First-principles data

Formula; Symmetry; Functional; Remark; Result
LiIO2Cl2; Cmcm; r2SCAN; -; magnetic moment 0.00 μB per formula unit
SrTcRhSi2; P4/nmm; PBEsol; -; net moment 0.00 μB per formula unit
TlAgBi2SnS5; R3m; r²SCAN+rVV10; -; total magnetic moment 0.00 μB per formula unit
Fe3Rh; R-3m; r2SCAN; -; total magnetic moment 9.61 μB per formula unit
Zn2V3O8; P63mc; HSE06; the magnetic order is undecided; magnetic moment 3.00 μB/formula unit
RbCoBr2F; P21/m; r²SCAN+U+rVV10; -; magnetic moment 0.00 μB per formula unit
B2 CoHf; Pm-3m; optPBE-vdW; not the ground state; magnetic moment 0.46 μB/formula unit
Sr3Sc4O9; R32; r2SCAN; -; net moment 0.00 μB/formula unit
Y7V8O24; Cm; r2SCAN; -; net magnetic moment per formula unit 13.00 μB
Ti2CoAl; Fm-3m; PBE; -; magnetic moment 0.00 μB/formula unit
BaFe2O4; P63; r2SCAN; -; magnetic moment 0.00 μB per formula unit
D88 pentatitanium trisilicide; -; vdW-DF2; -; magnetic moment 0.00 μB per formula unit
LaIrGe; I4_1md; r2SCAN; -; magnetic moment 0.00 μB/formula unit
MnV11N6H2; Cm; r2SCAN; the magnetic order is undecided; total magnetic moment per formula unit 3.15 μB
GaGe2Te; P-3m1; r2SCAN; -; net moment per formula unit 0.00 μB
MnAu7; I4/mmm; r2SCAN; -; total spin moment 4.51 μB/formula unit
TiVO4; Cmmm; r²SCAN+U; -; total spin moment 0.00 μB per formula unit
GeTc2O6; P4_2/mnm; r²SCANh; -; net moment 0.00 μB per formula unit
Ag24(AsO4)7(PO4); P-4; HSE06; -; total spin moment 0.00 μB per formula unit
BaCaAlTaO6; F-43m; r2SCAN; -; net magnetic moment per formula unit 0.00 μB
NaCl-type thulium monoarsenide; -; PBE; 4f moments left out; magnetic moment 0.00 μB per formula unit
Hg2Mn6S7Se; P3m1; r2SCAN; not the ground state; total spin moment 30.00 μB per formula unit
Zr5CrN6; C2/m; HSEsol; not the ground state; magnetic moment 2.81 μB/formula unit
K2CrO4; C2/m; r2SCAN; -; total magnetic moment per formula unit 0.00 μB